DFT results

r2SCAN predicts that KPr(SO₄)₂ (#2) has a ⟨V_Bader⟩(K) of 18.2 Å3, a ⟨V_Bader⟩(Pr) of 17.0 Å3, a ⟨V_Bader⟩(S) of 3.4 Å3 and a ⟨V_Bader⟩(O) of 14.8 Å3.